Calculated properties

According to PBEsol+D3(BJ), Rb₂Sr₂AsSb (space group P4mm) has a volume of the conventional unit cell of 232.0 Å³ and a number of atoms in the cell of 6.
At the DFT-r2SCAN level, TiCuP (space group Pnma) shows a volume of the conventional unit cell (12 atoms) of 156.5 Å³.